Simulation summary

* YAG (Y3Al5O12): an estimate of Ce³⁺'s light (r2SCAN+U ΔSCF and a learned potential's force constants) estimated Stokes shift of Ce³⁺ 0.27 eV, estimated width of each of Ce³⁺'s two emission bands at 300 K 225 meV
* δ-Y2Si2O7 (Pnma): an estimate of Ce³⁺'s light (r2SCAN+U ΔSCF and a learned potential's force constants) estimated Stokes shift of Ce³⁺ 0.34 eV, estimated width of each of Ce³⁺'s two emission bands at 300 K 239 meV
* NaBa4Ga2B8O18Br3 (P42nm): an estimate of Ce³⁺'s light (r2SCAN+U ΔSCF and a learned potential's force constants) estimated Stokes shift of Ce³⁺ 0.18 eV, estimated width of each of Ce³⁺'s two emission bands at 300 K 172 meV